Compound	Symmetry	System	Functional	Remark	Result
chalcopyrite GaAgS₂	I-42d, tetragonal	+1.6% biaxial strain in (110), no Poisson relaxation	PBEsol	doubtful: two programs disagree under PBEsol	total energy per atom referenced to zero strain 4.896 meV per atom
SnGeO2	P4mm	-1.5% biaxial strain in the (001) plane	LDA	-	total energy per atom referenced to zero strain 4.835 meV per atom; mean in-plane normal stress in the tension-positive convention -3.621 GPa